Calculated properties

SrTeSe2 (Pm), I_Se, 2c position, (x, y, z) = (-0.01, 0.25, 0.65), growth chemical potentials minimizing the defect's E_form by r2SCAN+rVV10 with HSE06 band edges → formation energy with the Fermi level at midgap 1.24 eV
Li2In2SiSe6 (Cc), Mg_In, 4a site, fractional coordinates 0.02, 0.4, 0.31, growth limit where the defect forms most readily by r2SCAN+rVV10 with HSE06 band edges → formation energy with the Fermi level at midgap 0.36 eV
perchloronaphthalene (C10Cl8) (P21/c), H_i, in equilibrium with the host's decomposition products by r2SCAN+rVV10 with HSE06 band edges → formation energy with the Fermi level at midgap 1.01 eV
Si2(CN2)N2 (Aea2), interstitial Cu, in the growth that favours it most by r2SCAN with HSE06 band edges (remark: further charges may be stable) → formation energy with the Fermi level at midgap 2.21 eV
SrCuSb (P63/mmc), Cr_Cu, in the growth environment that most promotes this defect by r2SCAN+rVV10 with HSE06 band edges → formation energy with the Fermi level at midgap 0.74 eV
Ba2YAlSe5 (P-1), F_Se, 2i site at (0.01, 0.76, 0.51), under the growth conditions most favorable for the defect by r2SCAN+rVV10 with HSE06 band edges → formation energy with the Fermi level at midgap 0.14 eV
Ca3Ga2N4 (C2/c), H_i, in the growth environment that most promotes this defect by r2SCAN with HSE06 band edges → formation energy with the Fermi level at midgap 1.05 eV
8H-SiC (P63mc), N on C's site, site 2b at 1/3 2/3 0.84, in the growth that favours it most by r2SCAN with HSE06 band edges (remark: further charges may be stable) → formation energy with the Fermi level at midgap 0.02 eV
cotunnite-type calcium difluoride, Cu_i, in the growth environment that most promotes this defect by r2SCAN with HSE06 band edges (remark: further charges may be stable) → formation energy with the Fermi level at midgap 4.11 eV
Ca4P6O19 (P-1), V_O, 2i site at (0.18, 0.97, 0.44), under the growth conditions most favorable for the defect by r2SCAN with HSE06 band edges (remark: further charges may be stable) → formation energy with the Fermi level at midgap 1.84 eV
tungsten disulphide (WS2) (P-6m2), Ta_W, 1a site, fractional coordinates 0, 0, 0, growth limit where the defect forms most readily by r2SCAN+rVV10 with HSE06 band edges (remark: further charges may be stable) → formation energy with the Fermi level at midgap -0.51 eV
Cd4Te3Se (Pmm2), Te on Cd's site, site 1a at 0 0 0, in the growth that favours it most by r2SCAN+rVV10 with HSE06 band edges (remark: further charges may be stable) → formation energy with the Fermi level at midgap 1.40 eV
sodium monosilicide (NaSi) (C2/c), Sb_Si, 8f (0.06, 0.2, 0.69), growth conditions giving the lowest defect formation energy by r2SCAN with HSE06 band edges → formation energy with the Fermi level at midgap 1.67 eV
tetraboron carbide (B4C) (Cm), As_C, 2a site, fractional coordinates 0.2, 0, 0.99, growth limit where the defect forms most readily by r2SCAN with HSE06 band edges → formation energy with the Fermi level at midgap 3.58 eV
YBO2Se (Cmc21), V_Se, in the growth environment that most promotes this defect by r2SCAN with HSE06 band edges (remark: further charges may be stable) → formation energy with the Fermi level at midgap 3.34 eV
Cd2GeSiAs4 (I-4), V_Cd, 2c position, (x, y, z) = (0, 0.5, 0.25), growth chemical potentials minimizing the defect's E_form by r2SCAN+rVV10 with HSE06 band edges → formation energy with the Fermi level at midgap 1.28 eV
CoBO3 (R-3c), Si_B, in equilibrium with the host's decomposition products by r2SCAN with HSE06 band edges → formation energy with the Fermi level at midgap 1.87 eV
Bi3SbTe6 (R-3m), V_Bi, in the growth environment that most promotes this defect by r2SCAN+rVV10 with HSE06 band edges → formation energy with the Fermi level at midgap 0.71 eV
cadmium oxyorthosilicate (Cd3SiO5) (P4/nmm), F_O, 2c position, (x, y, z) = (0.25, 0.25, 0.89), growth chemical potentials minimizing the defect's E_form by r2SCAN with HSE06 band edges (remark: further charges may be stable; Its formation energy is below zero at every Fermi level, so either the crystal takes up this defect in bulk, or a competing phase that would limit it isn't listed) → formation energy with the Fermi level at midgap -1.50 eV
zinc dibromide (ZnBr2) (I41/acd), F_Br, 16d (0, 0.25, 0.0), at the defect's most favourable chemical potentials by r2SCAN+rVV10 with HSE06 band edges → formation energy with the Fermi level at midgap 0.44 eV
Sr2TeF2 (I4/mmm), interstitial Sr, in the growth that favours it most by r2SCAN with HSE06 band edges (remark: further charges may be stable) → formation energy with the Fermi level at midgap 4.22 eV
β-yttrium trifluoride, La_Y, in the growth environment that most promotes this defect by r2SCAN with HSE06 band edges → formation energy with the Fermi level at midgap 0.31 eV
Sr3B6O11F2 (P21), F_i, in the growth environment that most promotes this defect by r2SCAN with HSE06 band edges → formation energy with the Fermi level at midgap 0.38 eV
As2SeS2 (P21/c), F_Se, in the growth environment that most promotes this defect by r2SCAN+rVV10 with HSE06 band edges → formation energy with the Fermi level at midgap 1.10 eV
InAl2P3 (Cc), Al_In, in the growth environment that most promotes this defect by r2SCAN with HSE06 band edges → formation energy with the Fermi level at midgap 0.09 eV
Ga4Sb3As (P-43m), As_i, in the growth environment that most promotes this defect by r2SCAN+rVV10 with HSE06 band edges → formation energy with the Fermi level at midgap 2.93 eV
InSiTe3 (C2/m), F on Te's site, site 8j at 0.24 0.17 0.74, in the growth that favours it most by r2SCAN+rVV10 with HSE06 band edges → formation energy with the Fermi level at midgap 0.77 eV
TbSF (P4/nmm), Mg on Tb's site, in the growth that favours it most by r2SCAN with HSE06 band edges (remark: further charges may be stable) → formation energy with the Fermi level at midgap 1.23 eV
AgCuZnSiTe4 (I-4), Cr_Zn, in the growth environment that most promotes this defect by r2SCAN+rVV10 with HSE06 band edges (remark: further charges may be stable) → formation energy with the Fermi level at midgap 1.14 eV
SrLaAgSe2S (Cmcm), H_i, in the growth environment that most promotes this defect by r2SCAN+rVV10 with HSE06 band edges → formation energy with the Fermi level at midgap 1.82 eV
K2NiF4-type C2S, V_Si, in the growth environment that most promotes this defect by r2SCAN with HSE06 band edges → formation energy with the Fermi level at midgap -0.36 eV
Heusler Ru2TiSn, In_Sn, in the growth environment that most promotes this defect by r2SCAN with HSE06 band edges (remark: Its formation energy is below zero at every Fermi level, so either the crystal takes up this defect in bulk, or a competing phase that would limit it isn't listed) → formation energy with the Fermi level at midgap -0.73 eV